DFT results

When the (10-10) surface of TaW6 [R-3] (6.8 Å film) is calculated with r2SCAN, the work function is 4.6 eV.